First-principles data

With DFT-r2SCAN, we obtain for AgAuSn2Sb2 (P-4m2) a volume of the unit cell of 157.9 Å³ and a number of formula units Z of 1. Calculations on Al2Hg2MgSr (C2/m) with DFT-r2SCAN yield a volume of the conventional unit cell (Z = 2) of 279.6 Å³. With MACE-MPA-0 (machine-learned potential), we obtain for hcp copper (P63/mmc) a volume of the unit cell of 24.09 Å³, a number of atoms in the cell of 2 and a volume per atom of 12.04 Å³. Calculations on InSc4N5 (Immm) with r²SCAN+D3(BJ) yield a cell volume (20 atoms) of 230.0 Å³ and a volume per atom of 11.50 Å³. Calculations on Si7C4Ge3 (Cm) with PET-OMAD-S (machine-learned potential) yield a volume of the unit cell of 392.5 Å³ and a number of formula units Z of 2. Calculations on NiZrGe2 (P4/nmm) with DFT (LDA) yield a unit cell volume of 124.3 Å³ and a number of formula units Z of 2. With PET-OMat-S (machine-learned potential), we obtain for Co6SrAs2 (P4/mmm) a conventional cell volume of 134.8 Å³ and a number of formula units Z of 1. Calculations on MnCoCs2S4 (Fddd) with r²SCAN+rVV10 yield a cell volume (Z = 8) of 1805 Å³. Calculations on ZrHf2C2 (R-3m) with optB88-vdW yield a unit cell volume (hexagonal axes, 15 atoms) of 228.9 Å³. With DFT-r2SCAN, we obtain for RhEuSr3O6 (R-3c) a volume of the conventional unit cell (hexagonal axes) of 951.7 Å³ and a number of formula units Z of 6. With DFT (LDA), we obtain for Bi6O8S (R-3) a cell volume (hexagonal axes, Z = 3) of 771.3 Å³ and a volume per atom of 17.14 Å³. With DFT-PBE, we obtain for Ta7V2O9 (C2) a unit cell volume (Z = 2) of 438.5 Å³. Calculations on HoCr3Mn4O12 (Im-3) with PBE+U yield a unit cell volume (Z = 2) of 419.2 Å³. Calculations on β-thorium diarsenide with DFT-r2SCAN yield a cell volume of 145.3 Å³ and a number of atoms in the cell of 6. Calculations on SnCdCa2Br8 (P2/m) with r²SCAN+rVV10 yield a conventional cell volume of 381.6 Å³ and a number of atoms in the cell of 12. With MACE-MPA-0 (machine-learned potential), we obtain for chromium aluminium carbide MAX phase a volume of the unit cell of 88.64 Å³, a number of formula units Z of 2 and a volume per atom of 11.08 Å³. With PBE+D3(BJ), we obtain for TaMo3S6Se2 (Pm) a unit cell volume of 218.5 Å³ and a number of formula units Z of 1. Calculations on lead diselenide (PbSe2) (I4/mcm) with r²SCAN+rVV10 yield a cell volume (Z = 4) of 319.4 Å³ and a volume per atom of 26.62 Å³. With PET-OMat-S (machine-learned potential), we obtain for Ta2HfSi6 (C222) a cell volume V of 273.3 Å³ and a number of formula units Z of 2. Calculations on NbRu3B (Pm-3m) with SevenNet-l3i5 (machine-learned potential) yield a unit cell volume of 67.40 Å³ and a number of atoms in the cell of 5. Calculations on Mo2CaBaO8 (I-4) with SevenNet-l3i5 (machine-learned potential) yield a volume of the conventional unit cell of 374.2 Å³ and a number of atoms in the cell of 24. With PET-OMAD-S (machine-learned potential), we obtain for CaWSeO3 (P1) a conventional cell volume (12 atoms) of 202.5 Å³. With r²SCAN+rVV10, we obtain for sodium metagallate (NaGaO2) (Pna21) a unit cell volume (Z = 4) of 206.9 Å³ and a volume per atom of 12.93 Å³. With HSE12, we obtain for AlInCu2Te4 (I-4) a unit cell volume of 464.4 Å³, a number of formula units Z of 2 and a volume per atom of 29.03 Å³.